Calculated properties

formula; space group; case; functional; remark; result; observed
Sr2NF; Fd-3m; nitrogen-site carbon; r²SCAN with HSE06 band edges; further charges may be stable; "transition level above valence band (+1/0) 1.07 eV; transition level below conduction band (+1/0) 1.37 eV; transition level above valence band (0/-1) 1.99 eV; transition level below conduction band (0/-1) 0.46 eV"; -
Na3Tm2InSe6; C2/m; thulium-on-sodium antisite, Wyckoff position 4g (0, 0.33, 0); hybrid DFT (HSE06); "further charges may be stable; 4f levels left out"; "transition level above valence band (+2/+1) 2.04 eV; transition level below conduction band (+2/+1) 0.17 eV; transition level above valence band (+1/0) 2.16 eV; transition level below conduction band (+1/0) 0.04 eV"; -
LaY7O12; C2/c; Mg on Y's site, site 4b at 0 0.5 0; hybrid DFT (HSE06); -; "transition level above valence band (+1/-1) 0.94 eV; transition level below conduction band (+1/-1) 4.63 eV"; -
monoclinic ZrO2; P2_1/c; complex formed by oxygen-site fluorine and hydrogen in an interstitial position; DFT (r2SCAN); at or just beyond a band edge in HSE06; transition level above valence band (0/-2) 4.52 eV; -
bixbyite In2O3; Ia-3; Be on In's site; PBE0; the host may rearrange around Be_In(+1); transition level above valence band (+1/0) 1.23 eV; -
Cu2MgSiSe2S2; Fmm2; interstitial H; r²SCAN with HSE06 band edges; -; "transition level above valence band (+1/-1) 1.01 eV; transition level below conduction band (+1/-1) 1.40 eV"; -
antifluorite Mg2Ge; Fm-3m; germanium self-interstitial; hybrid DFT (HSE06); further charges may be stable; "transition level above valence band (+2/+1) 0.48 eV; transition level below conduction band (+2/+1) 0.04 eV; transition level above valence band (+1/0) 0.51 eV; transition level below conduction band (+1/0) 0.00 eV"; -
wurtzite ZnTe; P63mc; Cu on Zn's site; r²SCAN+rVV10 with HSE06 band edges; -; "transition level above valence band (0/-1) 0.16 eV; transition level below conduction band (0/-1) 2.18 eV"; ZnTe (F-43m): defect level above the valence band = 148 meV (for Cu, acceptor), defect level above the valence band = 0.15 eV (for Cu, acceptor, Cu on Zn site)
parawollastonite (CaSiO3); P21/c; interstitial O; hybrid DFT (HSE06); -; "transition level above valence band (-1/-2) 3.42 eV; transition level below conduction band (-1/-2) 3.29 eV"; -
MgCd4S5; R3m; N on S's site, site 3a at 0 0 0.35; hybrid DFT (HSE06); -; "transition level above valence band (+2/+1) 0.32 eV; transition level below conduction band (+2/+1) 2.07 eV; transition level above valence band (+1/-1) 0.56 eV; transition level below conduction band (+1/-1) 1.83 eV"; -
AgAlO2; P63/mmc; interstitial Al; hybrid DFT (HSE06); -; "transition level above valence band (+3/+2) 0.65 eV; transition level below conduction band (+3/+2) 2.19 eV; transition level above valence band (+2/+1) 1.12 eV; transition level below conduction band (+2/+1) 1.72 eV"; -
cubic BAs; F-43m; boron-site vacancy; hybrid DFT (HSE06); at or just beyond a band edge in HSE06; "transition level above valence band (+1/0) -0.03 eV; transition level below conduction band (+1/0) 1.86 eV"; -
kermesite (Sb2OS2); P-1; antimony-site vanadium, Wyckoff site 2i, x = 0.04, y = 0.67, z = 0.13; r²SCAN+rVV10 with HSE06 band edges; further charges may be stable; transition level above valence band (+2/0) 1.13 eV; -
Nd(IO3)3; P2_1/c; hydrogen in an interstitial position; r²SCAN with HSE06 band edges; "further charges may be stable; 4f levels left out"; "transition level above valence band (+1/-1) 3.29 eV; transition level below conduction band (+1/-1) 1.61 eV"; -
hexagonal La2O3; P-3m1; interstitial As; DD-RSH-CAM; -; "transition level above valence band (+5/+3) 2.10 eV; transition level below conduction band (+5/+3) 4.20 eV; transition level above valence band (+3/-1) 3.65 eV; transition level below conduction band (+3/-1) 2.64 eV; transition level above valence band (-1/-3) 4.25 eV; transition level below conduction band (-1/-3) 2.04 eV"; -
LaBiCu2O2S2; P4mm; oxygen-site nitrogen; r²SCAN with HSE06 band edges; -; "transition level above valence band (0/-1) 0.02 eV; transition level below conduction band (0/-1) 1.40 eV"; -